{"formula": "amorphous InGaZnO4", "case": "O vacancy, mean over sites, Fermi level at the valence band's top, against O2 molecules", "xc": "r2SCAN", "remark": "the same calculation in HSE06 failed its lab check; a learned potential made the glass", "formation energy (charge +2) [eV]": -0.24, "formation energy (charge 0) [eV]": 3.68}
{"formula": "amorphous WO3", "case": "interstitial Li, mean over sites, Fermi level at the valence band's top, against bcc Li", "xc": "r2SCAN", "remark": "the same calculation in HSE06 failed its lab check; a learned potential made the glass", "formation energy (charge +1) [eV]": -5.44, "formation energy (charge 0) [eV]": -2.89}